First-principles data

Formula & Symmetry & Functional & Remark & Result \\
\hline
AtOY & P4/nmm, #129 & r2SCAN+rVV10 & - & computed bandgap in the monolayer limit 3.27 eV; computed E$_g$,dir (monolayer) 3.72 eV; computed energy gap of an isolated layer including spin–orbit effects 2.72 eV \\
PdSb2S4 & P21/c & r2SCAN+rVV10 & - & computed bandgap in the monolayer limit 1.80 eV; computed E$_g$,dir (monolayer) 1.85 eV; computed energy gap of an isolated layer including spin–orbit effects 1.79 eV \\
BiLiO$_2$ & P4/nmm, #129 & HSE06 & - & computed bandgap in the monolayer limit 1.99 eV \\
C$_5$H$_3$CoN$_8$NaO$_2$ & C2/c, #15 & HSE06 & - & computed bandgap in the monolayer limit 3.19 eV \\
BiSbTe2S & R3m & r2SCAN+rVV10 & - & computed bandgap in the monolayer limit 1.05 eV; computed E$_g$,dir (monolayer) 1.31 eV; computed energy gap of an isolated layer including spin–orbit effects 0.52 eV \\
BrIMn & P2$_1$/c, #14 & HSE06 & - & computed bandgap in the monolayer limit 3.62 eV \\
NpHIBr & R3m & HSE06 & - & computed bandgap in the monolayer limit 3.29 eV \\
GeHSi$_2$ & P$\bar{3}$m1, #164 & HSE06 & - & computed bandgap in the monolayer limit 1.27 eV \\
Bi3AsS6 & P21/m & HSE06 & - & computed bandgap in the monolayer limit 1.70 eV \\
FGeN & Cmc2$_1$, #36 & HSE06 & - & computed bandgap in the monolayer limit 4.92 eV \\
NaCHN$_4$·H$_2$O & Pmma, #51 & HSE06 & - & computed bandgap in the monolayer limit 5.92 eV \\
GeI2 & P63mc & HSE06 & - & computed bandgap in the monolayer limit 2.80 eV \\
SmBrClF & R3m & HSE06 & 4f levels left out & computed bandgap in the monolayer limit 5.36 eV \\
platinum(IV) fluoride (PtF$_4$) & Cmce, #64 & HSE06 & - & computed bandgap in the monolayer limit 1.84 eV \\
AuO$_4$V & Cc, #9 & r2SCAN+rVV10 & - & computed bandgap in the monolayer limit 1.99 eV; computed E$_g$,dir (monolayer) 2.08 eV; computed energy gap of an isolated layer including spin–orbit effects 1.92 eV \\
GeSiTe$_3$ & P$\bar{3}$1m, #162 & r2SCAN+rVV10 & - & computed bandgap in the monolayer limit 0.00 eV \\